Computed values

hexagonal Re₃OsN in P6₃mc / DFT-r2SCAN / bulk modulus K 413 GPa
tetragonal La₂SnGe₂ in P4/mbm / DFT-r2SCAN / net magnetization 0.00 μB/atom
orthorhombic SrNi₅GeSi₂ in Cmcm / DFT-r2SCAN / net magnetization 0.00 μB/atom
Bi2Sn5I10 in P-3m1 / DFT-HSE06 / computed VBM–CBM gap 0.81 eV